[r²SCAN] SrInSi (P63/mmc): Sr 4d partial density of states at the Fermi level per eV per Sr atom = 0.41, In 5s partial density of states at the Fermi level per eV per In atom = 0.037, In 5p partial density of states at the Fermi level per eV per In atom = 0.25, Si 3p partial density of states at the Fermi level per eV per Si atom = 0.19
[r²SCAN] Fe3Rh2 (#139): ΔEf = -0.21 eV atom⁻¹
[r2SCAN+rVV10] R-3c Al2O3(01-12)/P-31m SrSb2O6(10-11) junction: work of interfacial separation = 1.70 J m⁻², shortest distance across the interface = 1.81 Å, dipole-induced potential shift at the interface = -0.0740 eV
[r²SCAN] Ba4MgAg (#123): volume-normalised absorption cross-section of a small spherical particle in water over 400–700 nm = 35 μm²/μm³, volume-normalised absorption cross-section of a small spherical particle in water over 700–1350 nm = 8.6 μm²/μm³
[r²SCAN] Sc8As3Te4S (#166): bulk modulus = 79 GPa
[DFT-LDA] CrB-type manganese monoboride: electronic DOS in a window of about ±0.2 eV centered on the Fermi energy = 0.529 states/eV per atom, average band velocity magnitude at EF = 2.977 10⁵ m/s, electron spin polarization in an energy window around EF = 13.20 %, max. atomic spin moment ms = 1.804 μ_B
[r²SCAN] Ni4IrPt3 (C2/m): logarithmic volume derivative of the magnetic moment = 1.31, modulus of hydrostatic compression = 240 GPa
[r2SCAN+rVV10] C7H8ClNO6 (#2): hole effective mass mh* at 9° from [100] = 3.4 m_0, hole mass 16° off the ab-plane normal = 10 m_0, hole effective mass mh* at 22° to the [110] axis = 30 m_0
[r²SCAN] BaAgGe (#44): mean Ba Bader volume = 26.8 Å³, mean Ag Bader volume = 25.6 Å³, mean Ge Bader volume = 27.1 Å³
[r²SCAN] Ba3ZrF10 (#63): ratio of bulk modulus to shear modulus = 2.41, longitudinal speed of sound = 4.41 km s⁻¹, transverse sound velocity = 2.28 km s⁻¹, Debye sound velocity vD = 2.55 km s⁻¹, Debye characteristic temperature = 302 K, minimum phonon thermal conductivity = 0.79 W/(m·K)
[r2SCAN+rVV10] LiGdAg8Cd2Sn4Se8S8 (C2) (remark: the magnetic order is undecided): largest site-resolved magnetic moment = 6.97 μ_B, magnetisation μ0M = 0.10 T, energy of the lowest non-ferromagnetic order relative to the ferromagnetic state = -2 meV per magnetic atom
[r²SCAN] CuAlTeS (#9): dimensionless Fröhlich coupling strength for electrons = 0.227, stabilisation energy of the electron polaron = 9.9 meV, polaron effective mass m*p (electron) = 0.22 m_0, hole–LO-phonon Fröhlich coupling αh = 0.387, binding energy of the hole polaron = 17 meV, hole polaron effective mass = 0.53 m_0
[r²SCAN] YNiHgGe2 (#119), with the lattice vectors of YNiHgSi2: nearest-neighbor distance averaged over all atoms = 2.552 Å, mean Ge-site bond distance (CN = 5) = 2.459 Å
[HSE] MgTiSn(PO4)3 (R3c): maximum magnitude of the atomic-sphere moment μ(Ti) = 0.71 μ_B
[r²SCAN] spinel MnCr2S4 (Fd-3m), (100) surface (remark: may be polar): surface energy per unit area = 0.86 J m⁻²
[HISS] Cu2HgSiS4 (#121): electron effective mass m* = 0.24 m_0
[MACE-MPA-0+D3(BJ) (machine-learned potential)] ScSb3Se4Te2 (#6): volume = 27.4 Å³/atom
[HSE] AgCuHgGeTe4 (#82): theoretical minimum vertical gap between the valence and conduction bands = 0.24 eV, bandgap calculated with spin–orbit coupling (SOC) = 0.00 eV
[HSE] (101) Hf2IrCo2 surface (#127), 9.1 Å slab: theoretical bandgap energy = 0.00 eV
[r2SCAN+D3(BJ)] C14N2H6SeS (#1), under 3 GPa (remark: without LO-TO splitting): highest Γ-point phonon frequency = 3258 cm⁻¹
[r2SCAN+rVV10] CoNb3Se8 (#25): DOS at EF = 0.44 per eV per atom
[r²SCAN] Tl2CdF4 (#139): ab-plane hole mass = 2.1 m_0, hole eff. mass (c direction) = 1.8 m_0
[r2SCAN shifted to the HSE06 gap + SOC] ZnBeTe2 (#156): theoretical absorption onset relative to the band gap = 0.60 eV, photon energy hν at the 10 per micron onset of direct absorption = 3.78 eV, direct-transition absorption coefficient α(589 nm) = 0.00 per μm, ideal solar cell efficiency for a 0.5 μm thick absorber with direct absorption only = 6.3 %
[r²SCAN] amorphous Si71Sc29 oxide (remark: a learned potential made the glass): ΔE_form = -3.099 eV atom⁻¹